Computed values

formula; symmetry; method; remark; result
Nb6V; No. 148; GFN1-xTB (tight binding); -; "unit cell volume (hexagonal axes) 365.5 Å³; number of formula units Z 3"
Mo16AgAu; No. 12; r2SCAN; -; "unit-cell volume 572.4 Å³; number of formula units Z 2"
Pd2GeSi; No. 4; PET-OMat-S (machine-learned potential); -; "unit cell volume 126.4 Å³; number of formula units Z 2"
Cd4MnS5; No. 160; r2SCAN; -; "unit cell volume (hexagonal axes) 738.3 Å³; number of formula units Z 3; volume per atom 24.61 Å³"
HfTaRu2O8; C2/m; r2SCAN; -; "unit-cell volume 274.2 Å³; number of atoms in the cell 24"
TaOCl3; P42/mnm; r2SCAN+rVV10; -; "cell volume V 451.2 Å³; number of atoms in the cell 20"
Zn3HgS3Se; No. 38; PBEsol; -; "cell volume 342.5 Å³; number of formula units Z 2"
Ca2Rh2Zn; No. 71; r2SCAN; -; "cell volume V 200.4 Å³; number of atoms in the cell 10; volume per atom 20.04 Å³"
FePdNi2; No. 160; MACE-MPA-0 (machine-learned potential); -; volume of the conventional unit cell (hexagonal axes, Z = 3) 150.7 Å³
WSnSi; No. 63; MACE-MPA-0 (machine-learned potential); -; unit cell volume (Z = 4) 195.7 Å³
NpSb2; No. 129; PBEsol; not the ground state; "unit cell volume 154.0 Å³; number of atoms in the cell 6; volume per atom 25.67 Å³"
SrCu2(SeO3)2Cl2; P21; r2SCAN+U; -; "unit cell volume 416.8 Å³; number of atoms in the cell 26; volume per atom 16.03 Å³"
Ruddlesden-Popper Sr2TiO4; I4/mmm; PBEsol; -; volume of the unit cell (Z = 2) 188.1 Å³
MgAlNS; No. 123; PBEsol; -; "cell volume 50.57 Å³; number of atoms in the cell 4; volume per atom 12.64 Å³"
Y4RuGa12; No. 229; r2SCAN; -; unit-cell volume (Z = 2) 629.0 Å³
W2Mo3; No. 12; EAM (force field); -; "volume of the unit cell 158.2 Å³; number of formula units Z 2"